rhombohedral Cd<sub>3</sub>HgS<sub>2</sub>Se<sub>2</sub> in R3m, #160 | DFT (PBEsol) | unit cell volume (hexagonal axes) 636.8 Å³ | number of formula units Z 3 | volume per atom 26.53 Å³